{"formula": "RuTe8Cl2", "sg": "C2/c", "xc": "r²SCAN+rVV10", "distance to the next valence band [eV]": 0.33}
{"formula": "Sn2Zn2Sc", "sg": "Cmcm", "xc": "r²SCAN", "absorption of a small sphere in water (400 to 700 nm) [μm²/μm³]": 9.4, "absorption of a small sphere in water (700 to 1350 nm) [μm²/μm³]": 3.6}
{"formula": "Ag2GeTeO6", "sg": "R3", "xc": "GW (G₀W₀@r²SCAN)", "quasiparticle weight at valence top": 0.76, "quasiparticle weight at conduction bottom": 0.82}
{"formula": "Nb3N2", "sg": "R-3c", "xc": "r²SCAN", "quadrupole coupling size (N) [MHz]": 0.070, "highest NQR line (N) [MHz]": 0.053}
{"formula": "Ga2SrGe2O8", "sg": "P2_1/c", "case": "N_O defect, site 4e at 0.26 0.63 0.0, in the growth that favours it most", "xc": "r²SCAN with HSE06 band edges", "remark": "further charges may be stable", "formation energy with Fermi level at valence band top (charge +3) [eV]": -0.57, "formation energy with Fermi level at valence band top (charge +1) [eV]": 1.64, "formation energy with Fermi level at valence band top (charge 0) [eV]": 2.92, "formation energy with Fermi level at valence band top (charge -1) [eV]": 5.92}
{"formula": "Ir4CoSc5", "sg": "P4/mmm", "xc": "r²SCAN", "electrons per atom (filled shells, Sc 3d)": 1.9, "band centre from the Fermi level (filled shells, Sc 3d) [eV]": -2.66, "electrons per atom (filled shells, Co 3d)": 7.9, "band centre from the Fermi level (filled shells, Co 3d) [eV]": -1.89, "electrons per atom (filled shells, Ir 5d)": 8.1, "band centre from the Fermi level (filled shells, Ir 5d) [eV]": -2.99}
{"formula": "PdTa2S6", "sg": "C2/m", "xc": "HSE06 with spin–orbit coupling", "undoped carriers of each sign (300 K) [per cm³]": 9.8e+16, "undoped carriers of each sign (600 K) [per cm³]": 5.5e+18, "undoped carriers of each sign (900 K) [per cm³]": 2.5e+19}
{"formula": "Ni5AuPt4", "sg": "P4/mmm", "case": "spins ferromagnetic", "xc": "r²SCAN", "remark": "doubtful", "volume [Å³ per atom]": 13.3}
{"formula": "Bi2NiZr4", "sg": "I4/mcm", "xc": "r²SCAN", "nearest neighbours (Ni–Ni) [Å]": 2.57, "nearest neighbours (Zr–Ni) [Å]": 2.74, "nearest neighbours (Zr–Bi) [Å]": 3.08}
{"formula": "aluminum molybdate (Al2Mo3O12)", "sg": "Pbcn", "case": "Mn_Mo defect, site 8d at 0.15 0.1 0.38", "xc": "HSE", "transition level above valence band (+1/0) [eV]": 1.39, "transition level below conduction band (+1/0) [eV]": 3.89, "transition level above valence band (0/-1) [eV]": 2.51, "transition level below conduction band (0/-1) [eV]": 2.78, "transition level above valence band (-1/-2) [eV]": 4.92, "transition level below conduction band (-1/-2) [eV]": 0.36}
{"formula": "LiTl2VO4", "sg": "Cmc21", "xc": "r²SCAN", "energy above hull [meV/atom]": 44, "cohesive energy [eV/atom]": 4.65, "density [g/cm³]": 6.64, "formation energy with spin-orbit coupling [eV/atom]": -1.887}
{"formula": "CoFeB(210)", "sg": "Fmmm", "xc": "GGA-PBEsol", "work function [eV]": 4.68}
{"formula": "C8H12F6N4O6S2Zn", "sg": "P-1", "xc": "r²SCAN+rVV10", "bulk over shear modulus": 2.27, "longitudinal sound speed [km/s]": 3.01, "transverse sound speed [km/s]": 1.59, "mean sound speed [km/s]": 1.77, "Debye temperature [K]": 240, "minimum lattice thermal conductivity [W/(m K)]": 0.71}
{"formula": "non-crystalline Si40N40O20", "case": "K_i defect, mean over sites", "xc": "r²SCAN", "remark": "the same calculation in HSE06 failed its lab check in oxides; a learned potential made the glass", "transition level above valence band (+1/0) [eV]": 2.85}
{"formula": "ReMgSr2O6(20-1)", "sg": "C2/m", "case": "top layer a half-occupied layer of Mg, then SrO2", "xc": "r²SCAN", "work function [eV]": 2.05}
{"formula": "ZrH2(101) on a Ba4As2O(101) substrate", "xc": "r²SCAN+rVV10", "shortest distance across [Å]": 2.54, "interface dipole [eV]": 2.25}
{"formula": "trirutile-type magnesium bismuthate", "xc": "HSE", "calculated band gap [eV]": 1.04, "experimental value": "band gap 1.61 eV (trirutile)"}
{"formula": "ZnKSb", "sg": "P6_3/mmc", "xc": "r²SCAN+rVV10 shifted to the HSE06 gap", "refractive index at 589 nm (across c)": 3.64, "refractive index at 589 nm (along c)": 2.59}
{"formula": "Co2BeSi", "sg": "P4/mmm", "xc": "r²SCAN", "calculated band gap [eV]": 0.00}
{"formula": "γ'-MoC", "sg": "P63/mmc", "xc": "r²SCAN", "remark": "without LO-TO splitting", "highest zone-center phonon [cm⁻¹]": 699}
{"formula": "CeNiGe2", "sg": "Cmcm", "xc": "r²SCAN", "elastic constant (C44) [GPa]": 69.6, "elastic constant (C55) [GPa]": 51.5, "elastic constant (C66) [GPa]": 60.8}
{"formula": "double perovskite ReSr2LiO6", "sg": "I4/m", "xc": "r²SCAN", "strongest infrared line [cm-1]": 301, "strongest infrared line's intensity [km/mol]": 3347, "total infrared intensity [km/mol]": 8988, "highest polar longitudinal frequency [cm-1]": 763}
{"formula": "AuPd5Nb6", "sg": "Immm", "xc": "r²SCAN", "plasma frequency [eV]": 5.87, "rms Fermi velocity [×10⁵ m/s]": 6.00, "resistivity times mean free path [×10⁻¹⁶ Ω m²]": 9.11, "lowest plasma frequency [eV]": 5.82, "highest plasma frequency [eV]": 5.97, "resistivity times mean free path along best axis [×10⁻¹⁶ Ω m²]": 8.66}
{"formula": "TiPbAs2O8", "sg": "P-3", "case": "on the lattice of BaTiAs2O8", "xc": "HSE06+BSE", "binding energy of the lowest direct exciton [eV]": 0.822, "energy of the lowest bright exciton [eV]": 3.704, "onset of strong absorption (10 per μm) [eV]": 3.741, "reflectance at 589 nm [%]": 14.27, "refractive index at 589 nm": 2.214}
{"formula": "Si1−xGex (x = 0.75)/Ge1−xSnx (x = 0.09375) interface, (001) orientation, at the in-plane lattice constant of Ge", "xc": "HSE06 with spin–orbit coupling", "electron barrier from the first layer into the second [eV]": 0.0203, "hole barrier from the first layer into the second [eV]": -0.349, "calculated first layer's gap [eV]": 0.788, "calculated second layer's gap [eV]": 0.459}
{"formula": "HgSrKAs", "sg": "F-43m", "xc": "DFT-LDA", "hole mass (harmonic mean over directions) [m_e]": 0.349}
{"formula": "CaGe2F6", "sg": "C2/c", "xc": "r²SCAN", "electron Frohlich coupling": 9.50, "hole Frohlich coupling": 10.4, "mean longitudinal polar phonon [meV]": 33}
{"formula": "TiY4O4Se4", "sg": "C2/m", "case": "holes", "xc": "r²SCAN with spin–orbit coupling", "remark": "The undoped crystal's own electrons and holes change the coefficient by 10 μV/K or more up to 10¹⁸ per cm³ at 600 K and up to 10²⁰ at 900 K, and the second set's often at heavier doping and lower temperature too. Those values, of which some even have their sign reversed, hang on the gap, and on giving electrons and holes the same relaxation time. r2SCAN usually makes a gap too narrow. HSE06 gives these bands a gap of 1.18 eV", "Seebeck coefficient at 300 K (doping 1e+18 per cm³) [μV/K]": 581, "Seebeck coefficient at 300 K (doping 1e+19 per cm³) [μV/K]": 384, "Seebeck coefficient at 300 K (doping 1e+20 per cm³) [μV/K]": 204, "Seebeck coefficient at 300 K (doping 1e+21 per cm³) [μV/K]": 90}
{"formula": "RuLaSi", "sg": "P4/nmm", "xc": "r²SCAN", "resistivity at 300 K (a) [μΩ cm]": 60, "resistivity at 300 K (c) [μΩ cm]": 45}
{"formula": "ScYLi2S4", "sg": "P2/m", "xc": "GGA-PBEsol", "volume [Å³ per atom]": 18.5}
{"formula": "Ba4Sb2O9", "sg": "P63/m", "xc": "r²SCAN", "electrons per atom (filled shells, O 2p)": 5.2, "band centre from the valence band top (filled shells, O 2p) [eV]": -1.43}
{"formula": "BiAs2S4", "sg": "P1", "xc": "r²SCAN shifted to the HSE06 gap with spin–orbit coupling", "calculated onset above band gap [eV]": 0.18, "onset of direct absorption at 10 per μm [eV]": 1.94, "direct absorption at 589 nm [per μm]": 14, "efficiency of an ideal solar cell 0.5 μm thick by direct absorption [%]": 26.7}